DFT results

Within DFT-r2SCAN, orthorhombic Ti2W4Tc (Cmmm) is found to have a crystal density of 14.19 g/cc, an energy above the lowest-energy combination of other phases of 62 meV per atom, an E_coh of 6.95 eV/atom and a density of states at the Fermi energy of 0.69 per eV per atom.

Within DFT-r2SCAN, hexagonal Al5C3N (P6_3mc) is found to have a crystal density of 3.02 g/cc, an energy above the lowest-energy combination of other phases of 54 meV per atom and an E_coh of 5.55 eV/atom. In experiments on it, the density is 3.039 g/cm³ (X-ray density, X-ray diffraction).

monoclinic BiGaO3 (Cm) was studied in vdW-DF3-opt2, where its crystal density equals 8.26 g/cc and its energy above the lowest-energy combination of other phases equals 10 meV per atom.

monoclinic Pb(N3)Cl (P2_1/m) was studied in r2SCAN+rVV10, where its crystal density equals 5.64 g/cc, its energy above the lowest-energy combination of other phases equals 267 meV per atom and its E_coh equals 3.96 eV/atom.

Within r2SCAN+rVV10, tetragonal LaCuP2 (I4/mmm) is found to have a crystal density of 5.86 g/cc, an energy above the lowest-energy combination of other phases of 37 meV per atom, an E_coh of 4.87 eV/atom and a density of states at the Fermi energy of 0.22 per eV per atom.

LuSi (Pnma) was studied in DFT-PBE, where its crystal density equals 8.42 g/cc, its energy above the lowest-energy combination of other phases equals -75 meV per atom, its E_coh equals 5.16 eV/atom and its density of states at the Fermi energy equals 0.42 per eV per atom. In experiments on LuSi (Cmcm), the density is 8.461 g/cm³ (X-ray).

Ba3CdTiN4 (P4/nmm) (no spin) was studied in DFT-r2SCAN, where its crystal density equals 5.77 g/cc and its E_coh equals 4.36 eV/atom.

Li5Nd2Zn3Sb6 (R3m) was studied in DFT-r2SCAN, where its crystal density equals 5.33 g/cc, its energy above the lowest-energy combination of other phases equals 36 meV per atom and its density of states at the Fermi energy equals 0.22 per eV per atom.